Calculated properties

C15 LaPt2 [Fd-3m] | r2SCAN meta-GGA | cell volume 478.4 Å³ | number of atoms in the cell 24
NaLuBi2O6 [R3] | HSE06 hybrid DFT | cell volume V (hexagonal axes, Z = 3) 441.5 Å³
AuRh2S4 [P-3m1] | r2SCAN+rVV10 | cell volume V 129.0 Å³ | number of atoms in the cell 7
BAl2P2As [I-4m2] | DFT (PBEsol) | unit cell volume 215.4 Å³ | number of formula units Z 2 | volume per atom 17.95 Å³
Cu2IrZn [P4/mmm] | r2SCAN meta-GGA | unit cell volume 50.42 Å³ | number of atoms in the cell 4
Ga3P2Sb [I-4m2] | PET-MAD-S 1.6+D3(BJ) (machine-learned potential) | unit cell volume (Z = 2) 270.1 Å³ | volume per atom 22.51 Å³
rutile MgF2 | SevenNet-l3i5 (machine-learned potential) | volume of the unit cell (Z = 2) 67.79 Å³
RbYCl2Br2 [R3m] | DFT (PBEsol) | unit cell volume (hexagonal axes) 560.5 Å³ | number of atoms in the cell 18
pyrite-type OsS2 [Pa-3] | DFT (PBEsol) | volume of the unit cell 175.7 Å³ | number of atoms in the cell 12
Mg2GeSiAs4 [I-4] | HSE06 hybrid DFT | unit cell volume 383.5 Å³ | number of formula units Z 2 | volume per atom 23.97 Å³
AuAsF4 [Cmmm] | DFT (PBEsol) | volume of the conventional unit cell 196.3 Å³ | number of atoms in the cell 12
BaCa2MoN4 [Pmn21] | r2SCAN meta-GGA | volume of the unit cell (Z = 2) 293.4 Å³